First-principles data

formula  space group  functional  single-axis r.m.s. amplitude of vibration of Ga at 0 K [pm]  single-axis r.m.s. amplitude of vibration of Ga at 300 K [pm]  single-axis r.m.s. amplitude of vibration of As at 0 K [pm]  single-axis r.m.s. amplitude of vibration of As at 300 K [pm]  single-axis r.m.s. amplitude of vibration of In at 0 K [pm]  single-axis r.m.s. amplitude of vibration of In at 300 K [pm]
ordered In0.125Ga0.875As  No. 216  r2SCAN  4.3  9.3  4.0  8.6  4.0  9.8